Calculated properties

| Compound | Symmetry | System | Method | Maximum distance from Si to its first-shell neighbors [Å] | Relative change in volume ΔV/V_0 [%] |
|---|---|---|---|---|---|
| Si₂H₄O₂SSe | Pc, monoclinic | under an applied pressure of 3 GPa | HSE06+D3 | 1.470 | -14.48 |